Computed values

According to PET-OMat-S+D3(BJ) (machine-learned potential), In2S2BrI [Pmm2] has a wavenumber of the lowest-lying optical phonon at the Brillouin zone centre (negative if imaginary) of 46.27 cm-1.